Q: What does G0W0@r²SCAN (with r²SCAN's spin-orbit coupling added) give for wurtzite MgTe?
A: The calculated spin-orbit-corrected G0W0 minimum direct gap is 3.88 eV and the smallest vertical gap minus band gap by single-shot GW including spin-orbit effects is 0.00 eV.

Task: estimate the GFN1-xTB (tight binding) result for InAl4P5 [R3m, no. 160].
Answer: frequency of the lowest Γ-point optical mode (negative values denote imaginary frequencies) 42.90 cm-1

Task: estimate the r²SCAN+rVV10 result for TiBF [P-3m1, no. 164].
Answer: width of the hyperbolic energy window 0.73 eV, C*_ab 8, lightness in CIE L*a*b* colour space 67, a* (+ red, − green) -4, CIE 1976 colour parameter b* -6 and minimum principal-axis plasma energy ħω_p,min 0.06 eV

Task: estimate the r²SCAN result for Re47Sb [P-62m, no. 189] (spin-paired calculation).
Answer: volumetric mass density 20.74 g/cc and D(E_F) 0.765 per eV per atom